Computed values

[r2SCAN meta-GGA] monoclinic MgIn3Sn (space group #14): principal component of the electric field gradient at the magnesium site = -0.64 ×10²¹ V/m², magnesium electric field gradient (EFG) asymmetry parameter = 0.58, unsigned quadrupole coupling constant (QCC) of Mg = 3.07 MHz, highest NQR transition frequency for Mg = 0.870 MHz, principal component of the electric field gradient at the tin site = 11.8 ×10²¹ V/m², tin electric field gradient (EFG) asymmetry parameter = 0.93
[r2SCAN meta-GGA] tetragonal CaGa2Bi (space group #123): L* (CIELAB colour) = 89, a* coordinate in CIELAB color space = 0.00, b* value = 1, CIELAB chroma C* = 1
[r²SCAN+SOC] triclinic C2H8ClN5O (space group #2): spin-orbit-induced spin splitting in the valence band = 0.00 meV, valence-band spin-splitting coefficient α = 0.00 eV Å, conduction-band spin splitting Δ_c = 0.00 meV, conduction-band spin-splitting coefficient α = 0.00 eV Å
[r2SCAN meta-GGA] monoclinic W3MoAl (space group #12): bare plasma frequency ω_pl = 3.53 eV, Fermi velocity v_F (rms) = 3.94 ×10⁵ m/s, ρλ = 16.7 ×10⁻¹⁶ Ω m², lowest free-carrier plasma energy = 3.49 eV, Drude plasma energy (maximum over directions) = 3.59 eV, ρλ along the most favorable axis = 15.7 ×10⁻¹⁶ Ω m²
[r²SCAN+U] TlFeCr2O8 (space group C2/m): spacing between the uppermost valence band and the next one of like spin = 0.00 eV
[r²SCAN+rVV10] triclinic C18H16ClN2OP (space group #2): avg. Bader charge (C) = -0.02 e, avg. Bader charge (H) = 0.10 e, avg. Bader charge (P) = 3.19 e, avg. Bader charge (O) = -1.53 e, avg. Bader charge (N) = -1.31 e, avg. Bader charge (Cl) = -0.27 e
[r2SCAN meta-GGA] monoclinic KZrAsO5 (space group #15): lowest zone-center optical phonon frequency (negative if imaginary) = 68.08 cm^-1, average electronic part of the relative permittivity = 3.374, direction-averaged n(0) = 1.837
[r2SCAN meta-GGA] Ni3Rh2 (space group I4/mmm): E_f = 0.03 eV atom⁻¹
[r²SCAN+rVV10] rhombohedral Cu3TiTe3Se (space group #160): bulk modulus = 35 GPa
[r²SCAN+rVV10] KDyS2 (space group R-3m) (remark: 4f levels left out): ΔE_hull = 0.0 meV per atom, ρ = 4.35 g/cm^3
[HSE06 hybrid DFT] triclinic C24H32N8O6S2 (space group #2): calculated minimum direct band gap = 4.42 eV, bandgap calculated with spin–orbit coupling (SOC) = 4.42 eV
[PET-OMat (a learned potential that was trained on PBE), at its own relaxed structure and not DFT's] fluorite-type barium fluoride: E_f = -3.86 eV atom⁻¹; vs lab value: formation enthalpy = -287.7 kcal/mol